First-principles data

* LaNpSn6 in No. 123: DFT-r2SCAN Np 5f PDOS per atom integrated over occupied states 4.2, DOS-weighted average of E − EF over occupied Np 5f states -1.32 eV, Sn 5s PDOS per atom integrated over occupied states 1.5, DOS-weighted average of E − EF over occupied Sn 5s states -7.12 eV, Sn 5p PDOS per atom integrated over occupied states 2.4, DOS-weighted average of E − EF over occupied Sn 5p states -2.95 eV
* AuMn3Pt4 in No. 47: DFT-r2SCAN Mn 3d PDOS per atom integrated over occupied states 5.5, DOS-weighted average of E − EF over occupied Mn 3d states -3.22 eV, Pt 5d PDOS per atom integrated over occupied states 9.1, DOS-weighted average of E − EF over occupied Pt 5d states -3.29 eV, Au 5d PDOS per atom integrated over occupied states 9.6, DOS-weighted average of E − EF over occupied Au 5d states -4.78 eV
* TiPt9In2 in P4/mmm: DFT-r2SCAN Ti 3d PDOS per atom integrated over occupied states 2.7, DOS-weighted average of E − EF over occupied Ti 3d states -3.01 eV, Pt 5d PDOS per atom integrated over occupied states 9.0, DOS-weighted average of E − EF over occupied Pt 5d states -3.37 eV, In 5s PDOS per atom integrated over occupied states 1.2, DOS-weighted average of E − EF over occupied In 5s states -6.34 eV
* Br6Cs2HgTa in No. 59: r²SCAN+rVV10 Cs 5p PDOS per atom integrated over occupied states 6.0, occupied Cs 5p band center relative to the valence band maximum -9.00 eV, Hg 5d PDOS per atom integrated over occupied states 10, occupied Hg 5d band center relative to the valence band maximum -5.72 eV, Ta 5d PDOS per atom integrated over occupied states 3.5, Br 4p PDOS per atom integrated over occupied states 5.5
* Nd3NiGaSe7 in P63: DFT-r2SCAN Se 4p PDOS per atom integrated over occupied states 4.6, occupied Se 4p band center relative to the valence band maximum -2.26 eV
* Ir2Ni2Ru in No. 71: DFT-r2SCAN Ni 3d PDOS per atom integrated over occupied states 8.8, DOS-weighted average of E − EF over occupied Ni 3d states -2.11 eV, Ru 4d PDOS per atom integrated over occupied states 7.2, DOS-weighted average of E − EF over occupied Ru 4d states -3.49 eV, Ir 5d PDOS per atom integrated over occupied states 7.9, DOS-weighted average of E − EF over occupied Ir 5d states -3.75 eV
* Br8Ca3Tl2 in No. 12: r²SCAN+rVV10 Tl 6s PDOS per atom integrated over occupied states 2.0, occupied Tl 6s band center relative to the valence band maximum -3.12 eV, Tl 6p PDOS per atom integrated over occupied states 0.7, Br 4p PDOS per atom integrated over occupied states 5.7, occupied Br 4p band center relative to the valence band maximum -1.51 eV
* BiCrGaO5 in No. 15: r²SCAN+U Ga 4p PDOS per atom integrated over occupied states 0.8, DOS-weighted average of E − EF over occupied Ga 4p states -4.49 eV, Cr 3d PDOS per atom integrated over occupied states 4.0, DOS-weighted average of E − EF over occupied Cr 3d states -3.18 eV, O 2p PDOS per atom integrated over occupied states 4.9, DOS-weighted average of E − EF over occupied O 2p states -3.43 eV
* CrIrO6Sr in No. 149: DFT-r2SCAN Cr 3d PDOS per atom integrated over occupied states 3.9, occupied Cr 3d band center relative to the valence band maximum -3.22 eV, Ir 5d PDOS per atom integrated over occupied states 6.1, occupied Ir 5d band center relative to the valence band maximum -4.97 eV, O 2p PDOS per atom integrated over occupied states 4.9, occupied O 2p band center relative to the valence band maximum -3.62 eV
* ferric arsenate (FeAsO4) in No. 181: r²SCAN+U O 2p PDOS per atom integrated over occupied states 5.1, occupied O 2p band center relative to the valence band maximum -2.20 eV
* CuSnZr in No. 62: DFT-r2SCAN Sn 5p PDOS per atom integrated over occupied states 3.2, DOS-weighted average of E − EF over occupied Sn 5p states -3.28 eV
* V12Al3Sn in Pmmm: DFT-r2SCAN Sn 5p PDOS per atom integrated over occupied states 3.2, DOS-weighted average of E − EF over occupied Sn 5p states -3.43 eV
* FrAmNb2O7 in Pmc21: DFT-r2SCAN Am 6d PDOS per atom integrated over occupied states 1.1, occupied Am 6d band center relative to the valence band maximum -4.53 eV, Am 5f PDOS per atom integrated over occupied states 6.2, occupied Am 5f band center relative to the valence band maximum -0.69 eV, Nb 4d PDOS per atom integrated over occupied states 2.5, occupied Nb 4d band center relative to the valence band maximum -5.24 eV
* FeO8P2Sb in No. 11: r²SCAN+U+rVV10 P 3p PDOS per atom integrated over occupied states 1.0, occupied P 3p band center relative to the valence band maximum -5.61 eV, O 2p PDOS per atom integrated over occupied states 5.0, occupied O 2p band center relative to the valence band maximum -3.49 eV
* MgNiSi in No. 129: DFT-r2SCAN Ni 3d PDOS per atom integrated over occupied states 8.9, DOS-weighted average of E − EF over occupied Ni 3d states -2.51 eV, Si 3p PDOS per atom integrated over occupied states 3.7, DOS-weighted average of E − EF over occupied Si 3p states -3.51 eV
* C12H9ClMnN8 in No. 2: r²SCAN+rVV10 Mn 3d PDOS per atom integrated over occupied states 5.2, occupied Mn 3d band center relative to the valence band maximum -2.07 eV, C 2p PDOS per atom integrated over occupied states 2.6, occupied C 2p band center relative to the valence band maximum -5.96 eV, N 2p PDOS per atom integrated over occupied states 3.3, occupied N 2p band center relative to the valence band maximum -5.49 eV